Q: What does r2SCAN give for LaYRh<sub>4</sub>In<sub>2</sub> [P-6m2]?
A: The energy width ΔE of the hyperbolic window is 0.00 eV and the average interband contribution to Im(ε) in the 800–2500 nm range is 43.